Compound	Space group	Case	Theory	Linear specific heat coefficient γ [mJ/(mol K²)]	measured
AlRh4Sc2Tl	P4/mmm	-	PBEsol+DMFT	5.600	-
3R-NbS2	R3m	-	PBEsol+DMFT	7.419	NbS2 (phase not stated): Sommerfeld coefficient 10.71 mJ/(mol K²)
ordered FeS0.25Te0.75	P4mm	-	PBEsol+DMFT	15.828	-
cubic perovskite LaO3Ti	-	at 16 GPa	PBEsol+DMFT	5.620	-
NTi	P-6m2	-	PBEsol+DMFT	8.712	NTi (Fm-3m): Sommerfeld coefficient 2.5 mJ/(mol K²) (low-temperature specific heat)
GaMgNi2	P4/mmm	on the lattice of MgPt2Ga	PBEsol+DMFT	8.116	-
ZrPd2In	P4/mmm	(110) surface, 4.8 Å film	PBEsol+DMFT	7.532	-
Al5Pt4Rh	P4/mmm	-	PBEsol+DMFT	9.94	-
HfSn2NbS8	C2/m	-	PBEsol+DMFT	15.48	-
Cu5Ni7	Pmm2	-	PBEsol+DMFT	94.84	-
CCo2MgRu	P4/mmm	-3% biaxial strain in the (001) plane	PBEsol+DMFT	19.075	-
BaHfNbO6Pb	F-43m	-	PBEsol+DMFT	12.82	-